| crystal | symmetry | theory | least plasma energy over polarisations [eV] | ratio of the second-greatest to the greatest of the three principal plasma energies | share of sunlight that a flat surface absorbs [%] | transmittance of daylight through a film 10 nm thick [%] | plasmonic quality −ε1/ε2 at 633 nm | reflectance at 633 nm [%] |
|---|---|---|---|---|---|---|---|---|
| LiY3S4 | Pm-3m | r²SCAN | 4.99 | 1 | 48 | 86 | 1.06 | 51 |